Simulation summary

compound	symmetry	system	method	electronic permittivity, as AMSET was given it
LaNa6Sb3	R-3m	temperature: 900, bands: hse06, carriers: electrons, doping: 19	perturbation theory (r2SCAN)	9.5
AlO6Y3	Cmc21	-	perturbation theory (r2SCAN)	3.7
Au3TaTe4	P-43m	temperature: 900, bands: hse06, carriers: electrons, doping: 19	perturbation theory (r2SCAN)	9.6